DFT results

Within HSE06, a (010) slab of lead zirconium titanium oxide (Pb$_3$ZrTi$_2$O$_9$) in Pmm2, #25 (top layer PbO, then TiO$_2$, PbO and TiO$_2$, from the bulk band edges) is found to have a surface IP of 5.21 eV. Substitutional In on the Si site in ruthenium nickel silicide (RuNi$_3$Si$_8$) in Fmmm, #69 (1 in 16) was studied in r²SCAN, where its substitution energy equals 1.25 eV. Iridium-193 Mössbauer spectra of intermetallic Hf$_4$VIr$_3$ in I4/mmm, #139 was studied in r²SCAN, where its site-averaged isomer shift δ$_{IS}$ (rel. to Ir metal) equals 1.45 mm/s. TaIr on ZnSe(001) was studied in r²SCAN, where its interfacial energy γ equals 1.18 J m⁻². Within PBEsol+SOC, titanium vanadium niobium sulfide (TiVNb$_2$S$_8$) in P$\bar{3}$m1, #164 is found to have a N(E) within ~0.4 eV of E$_F$ of 0.536 states/eV per atom, a maximum spin magnetic moment on a single atom of 0.965 Bohr magnetons and a largest orbital moment magnitude on any atom of 0.009 Bohr magnetons. intermetallic La$_3$Ag$_{11}$ in Immm, #71 was studied in r²SCAN, where its modulus of rigidity equals 19.7 GPa, its Young's modulus of elasticity equals 54.5 GPa, its negative ratio of transverse to axial strain equals 0.38, its density ρ equals 8.59 g/cm^3, its modulus of hydrostatic compression equals 76.8 GPa and its universal anisotropy index (5G_V/G$_R$ + K$_V$/K$_R$ − 6) equals 0.10. intermetallic CaNbRu in P4/nmm, #129 was studied in r²SCAN, where its σ$_{abs}$/V for a small spherical nanoparticle in water at λ = 400–700 nm equals 13 μm²/μm³ and its σ$_{abs}$/V for a small spherical nanoparticle in water at λ = 700–1350 nm equals 5.8 μm²/μm³. Within HSE06, Ga on Al's site next to a vacancy of Al in theta-Al2O3 in C2/m (remark: Ga_Al–v_Al(-3) may not be converged; v_Al(-3) may not be converged) is found to have a pair binding energy for Ga$_{Al}^{0}$ + V$_{Al}^{-3}$ -> (Ga$_{Al}$–V$_{Al}$)$^{-3}$ (energy cost of separating the pair) of 0.13 eV.